compound & space group & theory & energy of formation [eV per atom] \\
\hline
indium aluminum nitride (InAl4N5) & Imm2 & PBEsol & -1.13 \\
Na3AsBr6 & P21/c & r²SCAN+rVV10 & -1.23 \\
MnCo2Ga4 & P4/mmm & PBEsol & -0.27 \\
gadolinium iron carbide (Gd2Fe17C3) & R-3m & r²SCAN & -0.05 \\